Computed values

crystal & space group & method & calculated band-gap energy [eV] \\
\hline
monoclinic Ta$_{2}$RhAu$_{3}$ & Pm & HSE06 & 0.00 \\